DFT results

| Compound | Symmetry | Functional | Result |
|---|---|---|---|
| As4Ga2MgSi | #39 | r²SCAN | volume of the conventional unit cell (32 atoms) 739.6 Å³ |
| Rh2Sc3Y2 | #12 | r²SCAN | volume of the conventional unit cell (Z = 2) 321.7 Å³ |
| AlHf4Ni | #97 | MACE-MPA-0 (machine-learned potential) | volume of the conventional unit cell 229.7 Å³; number of atoms in the cell 12 |
| Cu3Pt | #221 | r²SCAN | volume of the conventional unit cell (Z = 1) 50.16 Å³; volume per atom 12.54 Å³ |